First-principles data

| Crystal | Space group | Functional | Result |
|---|---|---|---|
| hexagonal CeNiBiH₂ | P6₃/mmc | r²SCAN | occupation n_6s per Bi atom 1.6; occupied Bi 6s band centre relative to E_F -11.73 eV; occupation n_6p per Bi atom 3.5; occupied Bi 6p band centre relative to E_F -3.22 eV; occupation n_1s per H atom 1.2; occupied H 1s band centre relative to E_F -5.63 eV |
| orthorhombic Mg₅Ni₆In | Cmmm | r²SCAN | occupation n_3d per Ni atom 9.1; occupied Ni 3d band centre relative to E_F -1.79 eV; occupation n_5s per In atom 1.4; occupied In 5s band centre relative to E_F -6.60 eV; occupation n_5p per In atom 3.1; occupied In 5p band centre relative to E_F -3.50 eV |